DFT results

With OFR2, we obtain for the Co-Rh-Zn compound CoRh2Zn in Fm-3m, No. 225 a total spin moment of 3.75 μB per formula unit.
With r2SCAN, we obtain for HfIrCu in Cmcm a net moment of 0.00 μB/formula unit.